Calculated properties

formula  symmetry  case  method  remark  result  expt.
Cd6S5Se  P3m1  -  GGA-PBEsol  -  lowest zone-centre optic mode frequency (negative when imaginary) 23.75 cm⁻¹  -
Nb2GaSb3  P-4m2  -  r²SCAN  -  lowest zone-centre optic mode frequency (negative when imaginary) 90.54 cm⁻¹  -
MgNbCu4  F-43m  -  GGA-PBEsol  -  lowest zone-centre optic mode frequency (negative when imaginary) 97.72 cm⁻¹; total EPC strength λ 0.397; conduction-electron mean free path at 300 K 3.670 nm  -
Cu2SiS3  Cmc21  under biaxial strain of -3% in the (001) plane  GGA-PBEsol  -  lowest zone-centre optic mode frequency (negative when imaginary) 71.33 cm⁻¹  -
Si4S7O  P1  in the Ge4S7O lattice  MACE-MPA-0 (machine-learned potential)  -  lowest zone-centre optic mode frequency (negative when imaginary) 35.75 cm⁻¹  -
MgHgBe2Te4  P3m1  -  GGA-PBEsol  -  lowest zone-centre optic mode frequency (negative when imaginary) 18.77 cm⁻¹  -
NiNbVO6  P1  -  r²SCAN  -  lowest zone-centre optic mode frequency (negative when imaginary) 61.80 cm⁻¹  -
NbRu3Co2  P-6m2  -  GGA-PBEsol  -  lowest zone-centre optic mode frequency (negative when imaginary) 60.56 cm⁻¹  -
BaMgO2  P4/nmm  -  MACE-MPA-0 (machine-learned potential)  -  lowest zone-centre optic mode frequency (negative when imaginary) 75.71 cm⁻¹  -
RuRhPt2  P4/mmm  -  LDA  -  lowest zone-centre optic mode frequency (negative when imaginary) 132.5 cm⁻¹  -
CdZn3Se2STe  Cm  -  LDA  -  lowest zone-centre optic mode frequency (negative when imaginary) 51.31 cm⁻¹  -
Ga3AlP3Sb  Amm2  -  GGA-PBEsol  -  lowest zone-centre optic mode frequency (negative when imaginary) 47.47 cm⁻¹  -
In2Al2PSb3  R3m  -  GGA-PBEsol  -  lowest zone-centre optic mode frequency (negative when imaginary) 27.81 cm⁻¹  -
beta′-MoO3  -  [010]–[001] shear strain: +6.75%  GGA-PBEsol  -  lowest zone-centre optic mode frequency (negative when imaginary) 53.73 cm⁻¹; ε_∞ (isotropic average) 5.994; isotropically averaged refractive index n(λ → ∞) 2.448  unstrained MoO3 (Pnma): electronic permittivity 5.31, refractive index 2.3
SrV2O6  C2/m  -  GGA-PBEsol  -  lowest zone-centre optic mode frequency (negative when imaginary) 92.16 cm⁻¹; ε_∞ (isotropic average) 5.072; isotropically averaged refractive index n(λ → ∞) 2.252  -
SrIrGa3  I4mm  -  GGA-PBEsol  -  lowest zone-centre optic mode frequency (negative when imaginary) 78.60 cm⁻¹; 300 K lattice-scattering resistivity in the basal plane 21.47 micro-ohm cm; phonon-induced electrical resistivity in the c direction at 300 K 36.65 micro-ohm cm; total EPC strength λ 0.607; conduction-electron mean free path at 300 K 5.555 nm  -
SrMgZn  P4/nmm  -  GGA-PBEsol  -  lowest zone-centre optic mode frequency (negative when imaginary) 80.03 cm⁻¹; 300 K lattice-scattering resistivity in the basal plane 12.21 micro-ohm cm; phonon-induced electrical resistivity in the c direction at 300 K 56.29 micro-ohm cm; total EPC strength λ 0.322; conduction-electron mean free path at 300 K 8.966 nm  -
CsMgZn3Bi3  Pmm2  -  MACE-MPA-0 (machine-learned potential)  -  lowest zone-centre optic mode frequency (negative when imaginary) -27.80 cm⁻¹  -
In3BN3P  P3m1  -  MACE-MPA-0 (machine-learned potential)  -  lowest zone-centre optic mode frequency (negative when imaginary) 46.82 cm⁻¹  -
SrBi2O4  C2/m  uniaxial [001] strain of -1%  r2SCAN+D3(BJ)  -  lowest zone-centre optic mode frequency (negative when imaginary) 35.54 cm⁻¹  -
InAl3AsSb3  R3m  in the InAl3PSb3 lattice  GGA-PBEsol  -  lowest zone-centre optic mode frequency (negative when imaginary) 45.35 cm⁻¹  -
Sb2S3  R-3m  -  r2SCAN+D3(BJ)  -  lowest zone-centre optic mode frequency (negative when imaginary) 51.19 cm⁻¹  -
L12 HfPt3  -  -  PET-OMat-S (machine-learned potential)  -  lowest zone-centre optic mode frequency (negative when imaginary) 109.6 cm⁻¹  -
Cs3ClI2  P-3m1  -  MACE-MPA-0 (machine-learned potential)  -  lowest zone-centre optic mode frequency (negative when imaginary) 28.26 cm⁻¹  -
K2LaBiS4  P2/m  -  SevenNet-l3i5 (machine-learned potential)  -  lowest zone-centre optic mode frequency (negative when imaginary) 29.56 cm⁻¹  -
Pt6HfGe4  P-6m2  -  PET-OMat-S (machine-learned potential)  -  lowest zone-centre optic mode frequency (negative when imaginary) 33.74 cm⁻¹  -
LaLu5WO12  P1  -  r²SCAN  -  lowest zone-centre optic mode frequency (negative when imaginary) 73.46 cm⁻¹; ε_∞ (isotropic average) 4.381; isotropically averaged refractive index n(λ → ∞) 2.093  -
Co2Ga2Ge  P-3m1  -  SevenNet-0 (machine-learned potential)  -  lowest zone-centre optic mode frequency (negative when imaginary) 101.0 cm⁻¹  -
Pt5Al  P-62m  -  PET-OMat-S (machine-learned potential)  -  lowest zone-centre optic mode frequency (negative when imaginary) 36.85 cm⁻¹  -
In2TeSe  Cm  -  MACE-MPA-0+D3(BJ) (machine-learned potential)  doubtful: it relaxed to a cell whose proportions differ from the given one's by over 8%  lowest zone-centre optic mode frequency (negative when imaginary) 54.37 cm⁻¹  -
ZrS  P-62m  -  HSE06  -  lowest zone-centre optic mode frequency (negative when imaginary) 99.80 cm⁻¹  -
AuGeP  R3m  -  BEEF-vdW  -  lowest zone-centre optic mode frequency (negative when imaginary) 82.22 cm⁻¹  -